Compound; Space group; Method; Result
SrMgHfTiO6; F-43m; MACE-MPA-0+D3(BJ) (machine-learned potential); "unit cell volume 502.0 Å³; number of atoms in the cell 40"
Al3Ni2Ru; #164; SevenNet-l3i5 (machine-learned potential); volume of the unit cell (6 atoms) 75.18 Å³
Ni3InBi; P-6m2; r2SCAN meta-GGA; "cell volume V 81.24 Å³; number of atoms in the cell 5; volume per atom 16.25 Å³"
Cd2Mg3ZnSe6; P1; vdW-DF-cx; "cell volume V 323.3 Å³; number of atoms in the cell 12"
tetragonal diplatinum silicide; -; mBEEF; conventional cell volume (Z = 2) 89.62 Å³
Sc6CoTbI12; #148; r2SCAN+rVV10; cell volume (hexagonal axes, Z = 3) 1983 Å³
ordered MgSe0.5S0.5; #26; PET-OMat-S (machine-learned potential); conventional cell volume (8 atoms) 199.6 Å³
AlGaInN3; #156; DFT (PBEsol); unit-cell volume (6 atoms) 74.32 Å³
Zn4Ba; #139; r2SCAN meta-GGA; "cell volume 218.2 Å³; number of formula units Z 2"
B3PAsSb; #156; PET-MAD-S 1.6 (machine-learned potential); "unit cell volume 86.54 Å³; number of formula units Z 1"
TiZrRa2O6; #225; DFT (PBEsol); "conventional cell volume 558.0 Å³; number of formula units Z 4; volume per atom 13.95 Å³"
Be17P7N3S2; #150; r2SCAN meta-GGA; "unit cell volume 334.4 Å³; number of formula units Z 1; volume per atom 11.53 Å³"
CuCaTeO5; #15; r2SCAN+U; conventional cell volume (32 atoms) 400.3 Å³
ordered Sn0.25Ge0.75Te; #65; DFT (PBE); "unit cell volume 456.8 Å³; number of atoms in the cell 16"
GaZrCa; #129; WC; unit cell volume (6 atoms) 149.0 Å³
Mo10Rb3N15; #38; r2SCAN meta-GGA; "unit cell volume 714.6 Å³; number of atoms in the cell 56; volume per atom 12.76 Å³"
Hf2MoRu; P4/mmm; DFT-LDA; "volume of the unit cell (Z = 1) 66.64 Å³; volume per atom 16.66 Å³"
NiZr2Ge2; #12; r2SCAN meta-GGA; "unit-cell volume 337.2 Å³; number of formula units Z 4"
rhombohedral double perovskite TaBiBa2O6; -; DFT (PBEsol); "unit cell volume (hexagonal axes) 470.2 Å³; number of formula units Z 3"
Ag4SnSb; P4mm; HISS; unit-cell volume (6 atoms) 125.1 Å³
HgCa4Br8; #12; r2SCAN+rVV10; "cell volume V 871.5 Å³; number of formula units Z 2; volume per atom 33.52 Å³"
ZnBaO; #63; r2SCAN meta-GGA; "unit cell volume (36 atoms) 699.8 Å³; volume per atom 19.44 Å³"
CdI2-type manganese diiodide; -; vdW-DF2; unit-cell volume (Z = 1) 111.4 Å³
ScTiNi4Al2; P4/mmm; r2SCAN meta-GGA; "cell volume 104.2 Å³; number of atoms in the cell 8"
PtThLu; #63; r2SCAN meta-GGA; "conventional cell volume 303.2 Å³; number of atoms in the cell 12"
Pt3Pr2Si5; #72; r2SCAN meta-GGA; "volume of the conventional unit cell 710.8 Å³; number of atoms in the cell 40; volume per atom 17.77 Å³"
HfCuRbSe3; #63; r2SCAN meta-GGA; "unit cell volume 605.8 Å³; number of atoms in the cell 24"
NiTiAs; #216; r2SCAN meta-GGA; unit-cell volume (Z = 4) 178.3 Å³
Nb6TaN7; #148; MACE-MPA-0 (machine-learned potential); conventional cell volume (hexagonal axes, 42 atoms) 468.8 Å³
Ga2TeS; #186; rVV10; "volume of the conventional unit cell 216.3 Å³; number of formula units Z 2"
SnCa2Br6; #166; r2SCAN+rVV10; conventional cell volume (hexagonal axes, 27 atoms) 883.2 Å³
ordered In0.6Al0.4N; #119; DFT (PBEsol); "unit cell volume 264.9 Å³; number of atoms in the cell 20"